At the LDA (VWN) level, CuAu-ordered AlGaN2 (remark: doubtful: it includes the strain energy of another functional's geometry) shows a ΔH_mix relative to AlN (F-43m) and GaN (F-43m) of 0.368 meV per atom.